First-principles data

PbMg$_5$Se$_6$ [C2/m] was studied in hybrid DFT (HSE06), where its unit cell volume (Z = 2) equals 528.8 Å³ and its volume per atom equals 22.04 Å³.

ilmenite-type magnesium titanate was studied in DFT (r2SCAN), where its unit cell volume (hexagonal axes) equals 306.9 Å³ and its number of formula units Z equals 6.

Ru3CN2 [Amm2] was studied in vdW-DF2, where its unit cell volume equals 144.3 Å³, its number of atoms in the cell equals 12 and its volume per atom equals 12.02 Å³.

Within DFT (r2SCAN), Hf$_4$InC$_2$Bi [P-6m2] is found to have a unit cell volume of 142.7 Å³ and a number of formula units Z of 1.